Formula & Symmetry & Functional & Conventional cell volume [Å³] & Number of atoms in the cell \\
\hline
Ag2 Cu1 Sn1 & P-6m2, No. 187 & PET-MAD-S 1.6 (machine-learned potential) & 144.3 & 8 \\